Task: estimate the r²SCAN result for La8Ag2Au [C2/m].
Answer: width of hyperbolic range 0.00 eV and mean interband ε2 from 800 to 2500 nm 53

Q: What does HSE give for CdHg5S2Se4 [P1]?
A: The calculated smallest direct gap is 0.266 eV.

Q: What does r²SCAN+U give for a neutral oxygen monovacancy (VO) in Li3Ni2TiO6 [C2] (O-rich chemical potentials)?
A: The formation energy is 1.87 eV.

Q: What does r²SCAN give for the (0001) surface plane of Al8C3N4 [R-3m] (terminated by Al over C)?
A: The surface energy is 1.14 J/m².

Q: What does r²SCAN+rVV10 shifted to the HSE06 gap give for Rb4La3PuSe8 [R-3m]?
A: The calculated onset above band gap is 0.30 eV, the onset of direct absorption at 10 per μm is 3.82 eV, the direct absorption at 589 nm is 0.00 per μm and the efficiency of an ideal solar cell 0.5 μm thick by direct absorption is 4.4 %.

Task: estimate the HSE result for Hägg carbide χ-Fe5C2.
Answer: calculated band gap 0.00 eV

Q: What does HSE give for KTlS [P3m1]?
A: The bulk modulus is 15 GPa.

Q: What does SCAN give for ordered PbSi0.25Ge0.75 [R3m]?
A: The volume is 30.0 Å³ per atom.

Task: estimate the r²SCAN with HSE06 band edges result for an oxygen monovacancy (VO) in Rb2Li2SiO4 [P-1] (2i site, fractional coordinates 0.23, 0.21, 0.9, growth regime where this defect forms most readily) (remark: further charges may be stable).
Answer: formation energy with Fermi level at valence band top (charge +2) -4.27 eV, formation energy with Fermi level at valence band top (charge +1) -1.96 eV and formation energy with Fermi level at valence band top (charge 0) 1.02 eV

Task: estimate the GGA-PBEsol result for ordered AlP0.8As0.2 [I-4m2] (-1.2% [100] uniaxial strain).
Answer: lowest optical phonon at the zone centre (negative if imaginary) 82.58 cm⁻¹, mean lattice thermal conductivity at 300 K 39.70 W/(m K), lattice thermal conductivity across the c axis at 300 K 46.49 W/(m K) and mean lattice thermal conductivity at 300 K with a single isotope of each element 39.70 W/(m K)

Task: estimate the r²SCAN + SOC result for C2H6MgO6 [Pbca].
Answer: valence spin splitting 0.00 meV, valence spin splitting coefficient α 0.00 eV Å, conduction spin splitting 0.00 meV and conduction spin splitting coefficient α 0.00 eV Å

Task: estimate the r²SCAN+D3 result for Eu2ZnGe2OS6 [P-42_1m].
Answer: spin moment of Eu 6.79 μB